## YAuTe$_2$ (yttrium gold telluride) (P3m1)
r2SCAN+rVV10 results
total magnetic moment: 0.00 μB per formula unit

## CoBC (P$\bar{6}$m2)
r²SCAN results
remark: another spin order may be lower
total magnetic moment: 1.89 μB per formula unit